Computed values

## monoclinic Cd5S3Se2 (Cm)
r2SCAN results
cell volume: 534.1 Å³
number of atoms in the cell: 20